According to r²SCAN+U ΔSCF, scaled to measurement, LiSrBr2Cl in Pnma has an estimated lowest Eu²⁺ 4f→5d absorption energy of 3.14 eV.
According to r²SCAN+U ΔSCF, scaled to measurement, AlNaK4S4 in I222 has an estimated lowest Eu²⁺ 4f→5d absorption energy of 2.25 eV.
According to r²SCAN+U ΔSCF, scaled to measurement, KBF4 in P2_1/m has an estimated lowest Eu²⁺ 4f→5d absorption energy of 3.91 eV.